Calculated properties

We ran DFT-r2SCAN on RuAu5Zn6 (No. 65) and found that its per-atom electron population of the occupied Ru(4d) states is 8.0, its E_F-referenced center of mass of the occupied Ru 4d partial DOS is -1.91 eV, its per-atom electron population of the occupied Au(5d) states is 9.8, its E_F-referenced center of mass of the occupied Au 5d partial DOS is -5.29 eV, its per-atom electron population of the occupied Zn(3d) states is 10 and its E_F-referenced center of mass of the occupied Zn 3d partial DOS is -7.82 eV.